Simulation summary

Compound & Space group & Functional & E$_{FM}$ − E$_{AFM}$ for the lowest antiparallel configuration (RPA) [meV per magnetic atom] \\
\hline
AgMn2AlTe4 & P-4m2 & derived from the RPA on the spins' coupling (on r2SCAN+U's orbitals) & 275 \\
NiFe$_{2}$O$_{4}$ & Imma & derived from the RPA on the spins' coupling (on r2SCAN+U's orbitals) & 188 \\
NiAsO$_{3}$ & P$\bar{3}$1m & derived from the RPA on the spins' coupling (on r2SCAN+U's orbitals) & 8 \\